First-principles data

Formula; Space group; System; Method; Remark; Result
Ca₂GeSe₃; No. 71; electrons; HSE06 with spin–orbit coupling; -; "Seebeck coefficient at 900 K and a carrier concentration of 1e+18 cm⁻³ -623 uV/K; Seebeck coefficient at 900 K and a carrier concentration of 1e+19 cm⁻³ -425 uV/K; Seebeck coefficient at 900 K and a carrier concentration of 1e+20 cm⁻³ -232 uV/K; Seebeck coefficient at 900 K and a carrier concentration of 1e+21 cm⁻³ -76 uV/K"
MgSc₂S₄ (magnesium scandium sulfide); No. 227; holes; HSE06 with spin–orbit coupling; -; "Seebeck coefficient at 900 K and a carrier concentration of 1e+18 cm⁻³ 738 uV/K; Seebeck coefficient at 900 K and a carrier concentration of 1e+19 cm⁻³ 539 uV/K; Seebeck coefficient at 900 K and a carrier concentration of 1e+20 cm⁻³ 344 uV/K; Seebeck coefficient at 900 K and a carrier concentration of 1e+21 cm⁻³ 163 uV/K"
t-CPPD (Ca₂P₂O₇·2H₂O); -; holes; HSE06 with spin–orbit coupling; The holes are so heavy that they may hop rather than move in bands, which the calculation assumes; "Seebeck coefficient at 900 K and a carrier concentration of 1e+18 cm⁻³ 823 uV/K; Seebeck coefficient at 900 K and a carrier concentration of 1e+19 cm⁻³ 624 uV/K; Seebeck coefficient at 900 K and a carrier concentration of 1e+20 cm⁻³ 426 uV/K; Seebeck coefficient at 900 K and a carrier concentration of 1e+21 cm⁻³ 226 uV/K"
RbV3O8; P21/m; electrons; HSE06 with spin–orbit coupling; -; "Seebeck coefficient at 900 K and a carrier concentration of 1e+18 cm⁻³ -734 uV/K; Seebeck coefficient at 900 K and a carrier concentration of 1e+19 cm⁻³ -535 uV/K; Seebeck coefficient at 900 K and a carrier concentration of 1e+20 cm⁻³ -337 uV/K; Seebeck coefficient at 900 K and a carrier concentration of 1e+21 cm⁻³ -139 uV/K"
AgInO(SeO₄); No. 15; electrons; r2SCAN with spin–orbit coupling; -; "Seebeck coefficient at 900 K and a carrier concentration of 1e+18 cm⁻³ -494 uV/K; Seebeck coefficient at 900 K and a carrier concentration of 1e+19 cm⁻³ -306 uV/K; Seebeck coefficient at 900 K and a carrier concentration of 1e+20 cm⁻³ -131 uV/K"
Sc₂GeO₅; No. 15; electrons; HSE06 with spin–orbit coupling; -; "Seebeck coefficient at 900 K and a carrier concentration of 1e+18 cm⁻³ -613 uV/K; Seebeck coefficient at 900 K and a carrier concentration of 1e+19 cm⁻³ -416 uV/K; Seebeck coefficient at 900 K and a carrier concentration of 1e+20 cm⁻³ -226 uV/K"
Ca₂NF (calcium nitride fluoride); No. 227; holes; HSE06 with spin–orbit coupling; The holes are so heavy that they may hop rather than move in bands, which the calculation assumes; "Seebeck coefficient at 900 K and a carrier concentration of 1e+18 cm⁻³ 924 uV/K; Seebeck coefficient at 900 K and a carrier concentration of 1e+19 cm⁻³ 725 uV/K; Seebeck coefficient at 900 K and a carrier concentration of 1e+20 cm⁻³ 527 uV/K; Seebeck coefficient at 900 K and a carrier concentration of 1e+21 cm⁻³ 328 uV/K"
W₂SeS₃; No. 6; holes; HSE06 with spin–orbit coupling; -; "Seebeck coefficient at 900 K and a carrier concentration of 1e+18 cm⁻³ 593 uV/K; Seebeck coefficient at 900 K and a carrier concentration of 1e+19 cm⁻³ 396 uV/K; Seebeck coefficient at 900 K and a carrier concentration of 1e+20 cm⁻³ 212 uV/K; Seebeck coefficient at 900 K and a carrier concentration of 1e+21 cm⁻³ 89 uV/K"
CsK(ClO₄)₂; No. 166; electrons; r2SCAN with spin–orbit coupling; -; "Seebeck coefficient at 900 K and a carrier concentration of 1e+18 cm⁻³ -564 uV/K; Seebeck coefficient at 900 K and a carrier concentration of 1e+19 cm⁻³ -367 uV/K; Seebeck coefficient at 900 K and a carrier concentration of 1e+20 cm⁻³ -180 uV/K"
Ca2MgAl2Si3O12; P1; holes; HSE06 with spin–orbit coupling; The holes are so heavy that they may hop rather than move in bands, which the calculation assumes; "Seebeck coefficient at 900 K and a carrier concentration of 1e+18 cm⁻³ 867 uV/K; Seebeck coefficient at 900 K and a carrier concentration of 1e+19 cm⁻³ 669 uV/K; Seebeck coefficient at 900 K and a carrier concentration of 1e+20 cm⁻³ 470 uV/K; Seebeck coefficient at 900 K and a carrier concentration of 1e+21 cm⁻³ 271 uV/K"
kyanite (Al₂SiO₅); -; holes; r2SCAN with spin–orbit coupling; -; "Seebeck coefficient at 900 K and a carrier concentration of 1e+18 cm⁻³ 792 uV/K; Seebeck coefficient at 900 K and a carrier concentration of 1e+19 cm⁻³ 593 uV/K; Seebeck coefficient at 900 K and a carrier concentration of 1e+20 cm⁻³ 395 uV/K; Seebeck coefficient at 900 K and a carrier concentration of 1e+21 cm⁻³ 199 uV/K"
Zr₂Pt₂InSb; No. 122; electrons; r2SCAN with spin–orbit coupling; The undoped crystal's own electrons and holes change the coefficient by 10 μV/K or more up to 10¹⁸ per cm³ at 900 K, and the second set's often at heavier doping and lower temperature too. Those values hang on the gap, and on giving electrons and holes the same relaxation time. HSE06 gives these bands a gap of 1.16 eV; "Seebeck coefficient at 900 K and a carrier concentration of 1e+18 cm⁻³ -419 uV/K; Seebeck coefficient at 900 K and a carrier concentration of 1e+19 cm⁻³ -522 uV/K; Seebeck coefficient at 900 K and a carrier concentration of 1e+20 cm⁻³ -332 uV/K; Seebeck coefficient at 900 K and a carrier concentration of 1e+21 cm⁻³ -147 uV/K"
W2NiB2; Immm; electrons; r2SCAN with spin–orbit coupling; The undoped crystal's own electrons and holes change the coefficient by 10 μV/K or more up to 10²¹ per cm³ at 300 K, up to 10²¹ at 600 K and up to 10²¹ at 900 K, and the second set's often at heavier doping and lower temperature too. Those values, of which some even have their sign reversed, hang on the overlap, and on giving electrons and holes the same relaxation time. r2SCAN can close a real gap. HSE06 gives these bands no gap; "Seebeck coefficient at 900 K and a carrier concentration of 1e+18 cm⁻³ 15 uV/K; Seebeck coefficient at 900 K and a carrier concentration of 1e+19 cm⁻³ 15 uV/K; Seebeck coefficient at 900 K and a carrier concentration of 1e+20 cm⁻³ 13 uV/K; Seebeck coefficient at 900 K and a carrier concentration of 1e+21 cm⁻³ -4 uV/K"
primitive-mixed CuAu CZTS; -; electrons; HSE06 with spin–orbit coupling; -; "Seebeck coefficient at 900 K and a carrier concentration of 1e+18 cm⁻³ -498 uV/K; Seebeck coefficient at 900 K and a carrier concentration of 1e+19 cm⁻³ -320 uV/K; Seebeck coefficient at 900 K and a carrier concentration of 1e+20 cm⁻³ -147 uV/K"
Li2Ti6O13; C2/m; holes; r2SCAN with spin–orbit coupling; The holes are so heavy that they may hop rather than move in bands, which the calculation assumes; "Seebeck coefficient at 900 K and a carrier concentration of 1e+18 cm⁻³ 870 uV/K; Seebeck coefficient at 900 K and a carrier concentration of 1e+19 cm⁻³ 672 uV/K; Seebeck coefficient at 900 K and a carrier concentration of 1e+20 cm⁻³ 474 uV/K; Seebeck coefficient at 900 K and a carrier concentration of 1e+21 cm⁻³ 276 uV/K"
CH4LiO3P; P21/c; electrons; r2SCAN with spin–orbit coupling; -; "Seebeck coefficient at 900 K and a carrier concentration of 1e+18 cm⁻³ -574 uV/K; Seebeck coefficient at 900 K and a carrier concentration of 1e+19 cm⁻³ -376 uV/K; Seebeck coefficient at 900 K and a carrier concentration of 1e+20 cm⁻³ -188 uV/K"
Ga₄AlSb₅; No. 160; holes; r2SCAN with spin–orbit coupling; The undoped crystal's own electrons and holes change the coefficient by 10 μV/K or more up to 10¹⁸ per cm³ at 600 K and up to 10¹⁹ at 900 K, and the second set's often at heavier doping and lower temperature too. Those values, of which some even have their sign reversed, hang on the gap, and on giving electrons and holes the same relaxation time. r2SCAN usually makes a gap too narrow. HSE06 gives these bands a gap of 0.76 eV; "Seebeck coefficient at 900 K and a carrier concentration of 1e+18 cm⁻³ -70 uV/K; Seebeck coefficient at 900 K and a carrier concentration of 1e+19 cm⁻³ 308 uV/K; Seebeck coefficient at 900 K and a carrier concentration of 1e+20 cm⁻³ 170 uV/K"
Ca3GeN3; R-3; holes; HSE06 with spin–orbit coupling; -; "Seebeck coefficient at 900 K and a carrier concentration of 1e+18 cm⁻³ 719 uV/K; Seebeck coefficient at 900 K and a carrier concentration of 1e+19 cm⁻³ 544 uV/K; Seebeck coefficient at 900 K and a carrier concentration of 1e+20 cm⁻³ 346 uV/K; Seebeck coefficient at 900 K and a carrier concentration of 1e+21 cm⁻³ 152 uV/K"
protoenstatite (magnesium metasilicate); -; electrons; HSE06 with spin–orbit coupling; -; "Seebeck coefficient at 900 K and a carrier concentration of 1e+18 cm⁻³ -531 uV/K; Seebeck coefficient at 900 K and a carrier concentration of 1e+19 cm⁻³ -334 uV/K; Seebeck coefficient at 900 K and a carrier concentration of 1e+20 cm⁻³ -153 uV/K"
BaGaSnH; No. 156; electrons; HSE06 with spin–orbit coupling; -; "Seebeck coefficient at 900 K and a carrier concentration of 1e+18 cm⁻³ -499 uV/K; Seebeck coefficient at 900 K and a carrier concentration of 1e+19 cm⁻³ -434 uV/K; Seebeck coefficient at 900 K and a carrier concentration of 1e+20 cm⁻³ -249 uV/K; Seebeck coefficient at 900 K and a carrier concentration of 1e+21 cm⁻³ -99 uV/K"
Be2SnSiP4; I-4; electrons; r2SCAN with spin–orbit coupling; -; "Seebeck coefficient at 900 K and a carrier concentration of 1e+18 cm⁻³ -574 uV/K; Seebeck coefficient at 900 K and a carrier concentration of 1e+19 cm⁻³ -383 uV/K; Seebeck coefficient at 900 K and a carrier concentration of 1e+20 cm⁻³ -218 uV/K; Seebeck coefficient at 900 K and a carrier concentration of 1e+21 cm⁻³ -115 uV/K"
rock-salt RbI; Fm-3m; holes; r2SCAN with spin–orbit coupling; -; "Seebeck coefficient at 900 K and a carrier concentration of 1e+18 cm⁻³ 785 uV/K; Seebeck coefficient at 900 K and a carrier concentration of 1e+19 cm⁻³ 587 uV/K; Seebeck coefficient at 900 K and a carrier concentration of 1e+20 cm⁻³ 389 uV/K; Seebeck coefficient at 900 K and a carrier concentration of 1e+21 cm⁻³ 200 uV/K"
CsDyS₂; No. 166; electrons; r2SCAN with spin–orbit coupling; -; "Seebeck coefficient at 900 K and a carrier concentration of 1e+18 cm⁻³ -657 uV/K; Seebeck coefficient at 900 K and a carrier concentration of 1e+19 cm⁻³ -459 uV/K; Seebeck coefficient at 900 K and a carrier concentration of 1e+20 cm⁻³ -265 uV/K; Seebeck coefficient at 900 K and a carrier concentration of 1e+21 cm⁻³ -101 uV/K"
Ba2YScS5; Cmc21; holes; HSE06 with spin–orbit coupling; -; "Seebeck coefficient at 900 K and a carrier concentration of 1e+18 cm⁻³ 650 uV/K; Seebeck coefficient at 900 K and a carrier concentration of 1e+19 cm⁻³ 452 uV/K; Seebeck coefficient at 900 K and a carrier concentration of 1e+20 cm⁻³ 261 uV/K; Seebeck coefficient at 900 K and a carrier concentration of 1e+21 cm⁻³ 106 uV/K"